First-principles data

| Crystal | Space group | Case | Method | Remark | Result |
|---|---|---|---|---|---|
| NaCrO2 | P63/mmc | - | r2SCAN+U | - | G 83 GPa; E-modulus 206 GPa |
| tetragonal Ga2 O1 Y4 | I4/mmm | - | r²SCAN | metallic, and in good metals electrons carry most of the heat | Pugh's ductility index (B/G) 1.49; speed of sound (longitudinal) 5.28 km/s; sound velocity v$_T$ (shear mode) 3.14 km/s; average acoustic velocity 3.48 km/s; Debye temperature 363 K; glass limit of κ$_{lat}$ 0.79 W/(m·K) |
| tetragonal Ba1 Mo5 O15 Sr4 | P4/mmm | - | HSE | - | calculated energy band gap 0.00 eV |
| Sr2HgSb2 | Cmc21 | - | HSE | - | calculated minimum direct energy gap 0.64 eV; calculated band gap with SOC 0.44 eV; calculated min. direct gap (incl. SOC) 0.44 eV |
| KNaCdO2 | C2/m | - | r²SCAN | - | K 3p orbital occupancy per atom 6.0; occupied K 3p band center relative to the valence band maximum -12.69 eV; Cd 4d orbital occupancy per atom 9.9; occupied Cd 4d band center relative to the valence band maximum -7.16 eV; O 2p orbital occupancy per atom 5.3; occupied O 2p band center relative to the valence band maximum -1.27 eV |
| monoclinic Al2 As4 Ca3 | C2/c | +2.4% (010) biaxial strain | PET-MAD-S 1.6 (machine-learned potential) | - | frequency of the lowest Γ-point optical mode (negative values denote imaginary frequencies) 57.84 cm^-1 |
| monoclinic Nb2 O15 P4 | P2$_1$ | substitutional molybdenum impurity at the niobium site (Mo$_{\mathrm{Nb}}$), 2a site at (0.22, 0.98, 0.9) | r2SCAN with HSE06 band edges | Its formation energy is below zero at every Fermi level, so either the crystal takes up this defect in bulk, or a competing phase that would limit it isn't listed | full width at half maximum of the emission band at 300 K for hole capture at charge 0 0.78 eV |
| monoclinic Ac2 Cs3 O6 Y1 | C2/m | - | r²SCAN | - | V$_{zz}$(Y) 6.90 ×10²¹ V/m²; η$_Q$(Y) 0.06; V$_{zz}$(Ac) 52.4 ×10²¹ V/m²; η$_Q$(Ac) 0.02 |